Simulation summary

Q: What does r2SCAN give for tetragonal AuCuGa2S4 (I-4, No. 82)?
A: The unit cell volume is 317.3 Å³ and the number of formula units Z is 2.

Q: What does r2SCAN give for orthorhombic CaFe2Si3 (Cmcm, No. 63)?
A: The unit cell volume (Z = 4) is 353.0 Å³.

Task: estimate the HSE06 result for rhombohedral CsO3Pa (R-3, No. 148).
Answer: cell volume (hexagonal axes) 658.8 Å³, number of formula units Z 6 and volume per atom 21.96 Å³

Q: What does r2SCAN give for LaCl2 (I4/mmm)?
A: The volume of the unit cell is 157.7 Å³, the number of atoms in the cell is 6 and the volume per atom is 26.28 Å³.

Q: What does PBEsol give for tetragonal BiNb (I41md, No. 109)?
A: The cell volume (Z = 4) is 182.6 Å³.

Task: estimate the Stillinger-Weber (force field) result for monoclinic Cd2S2TeZn (Cm, No. 8).
Answer: volume of the conventional unit cell 309.2 Å³ and number of atoms in the cell 12

Task: estimate the r2SCAN result for Mn2TiO6 (P42/mnm).
Answer: cell volume (Z = 2) 172.6 Å³

Task: estimate the r2SCAN result for PtAu2 (Cmcm).
Answer: cell volume V 201.4 Å³ and number of atoms in the cell 12

Q: What does PET-MAD-S 1.6 (machine-learned potential) give for monoclinic F6SrTe (C2/m, No. 12)?
A: The unit cell volume is 333.6 Å³ and the number of atoms in the cell is 16.

Q: What does r2SCAN give for orthorhombic Au3GaLa4 (Pmm2, No. 25)?
A: The unit cell volume (Z = 1) is 223.0 Å³.

Task: estimate the r2SCAN result for CSi5 (C2/m).
Answer: unit cell volume (Z = 4) 409.4 Å³ and volume per atom 17.06 Å³

Q: What does PBEsol+D3 give for tetragonal ordered Al0.8Ga0.2N (I-4, No. 82)?
A: The unit cell volume is 212.0 Å³ and the number of atoms in the cell is 20.

Task: estimate the r2SCAN+rVV10 result for orthorhombic SeTeY (Immm, No. 71).
Answer: cell volume (Z = 4) 331.2 Å³

Task: estimate the r2SCAN result for rhombohedral Mg7S5SeTe (R3m, No. 160).
Answer: cell volume (hexagonal axes) 1028 Å³ and number of atoms in the cell 42

Task: estimate the HSE06 result for rhombohedral CGe2Si7 (R3m, No. 160).
Answer: conventional cell volume (hexagonal axes, 30 atoms) 557.5 Å³

Task: estimate the PBEsol result for RbZn2AsSe (I-4m2).
Answer: unit cell volume 275.9 Å³ and number of formula units Z 2

Q: What does SevenNet-0 (machine-learned potential) give for tetragonal BeCdGe2Sb4 (I-4, No. 82)?
A: The unit cell volume (Z = 2) is 476.2 Å³ and the volume per atom is 29.76 Å³.

Q: What does r2SCAN give for BaFe2O3 (I41/amd)?
A: The volume of the unit cell is 367.7 Å³ and the number of formula units Z is 4.

Q: What does r2SCAN give for rhombohedral AgBiO6Sr3 (R-3c, No. 167)?
A: The cell volume V (hexagonal axes, Z = 6) is 1025 Å³ and the volume per atom is 15.53 Å³.

Task: estimate the r2SCAN+D3(BJ) result for monoclinic HfS6TiZr (Cm, No. 8).
Answer: unit cell volume (Z = 2) 386.0 Å³

Task: estimate the r2SCAN result for monoclinic NO2SmTi (Pc, No. 7).
Answer: conventional cell volume (Z = 4) 236.4 Å³

Task: estimate the PBEsol result for MnRh2Cd4 (P4/mmm).
Answer: volume of the conventional unit cell 125.6 Å³ and number of atoms in the cell 7

Q: What does r2SCAN+rVV10 give for Ca2La4Bi3N2 (I4/mmm)?
A: The unit-cell volume (22 atoms) is 641.3 Å³.

Q: What does r2SCAN+U give for monoclinic Au2FeO6Sc (C2/c, No. 15)?
A: The conventional cell volume is 490.8 Å³ and the number of atoms in the cell is 40.

Task: estimate the PBE+D3(BJ) result for monoclinic HfS2Se2Sn (Pm, No. 6).
Answer: cell volume 143.6 Å³ and number of formula units Z 1

Task: estimate the MACE-MPA-0 (machine-learned potential) result for RuAl (P2/m).
Answer: conventional cell volume 27.26 Å³ and number of formula units Z 1

Task: estimate the r2SCAN+SOC result for ReGa (P213).
Answer: unit-cell volume 116.9 Å³ and number of atoms in the cell 8

Task: estimate the LDA result for rhombohedral In2STe2 (R3m, No. 160).
Answer: volume of the conventional unit cell (hexagonal axes, 15 atoms) 397.6 Å³ and volume per atom 26.51 Å³

Q: What does rev-vdW-DF2 give for orthorhombic Ag3Cl5F (Imm2, No. 44)?
A: The unit-cell volume (18 atoms) is 422.8 Å³.

Task: estimate the PBEsol result for galenobismutite (Bi2PbS4).
Answer: unit cell volume 682.4 Å³ and number of formula units Z 4

Q: What does r2SCAN give for orthorhombic Hg2Sc7Te2 (Imm2, No. 44)?
A: The unit-cell volume (22 atoms) is 525.1 Å³.

Q: What does PBEsol give for monoclinic Cr2MoN4Ti (P2/m, No. 10)?
A: The volume of the unit cell (8 atoms) is 72.07 Å³.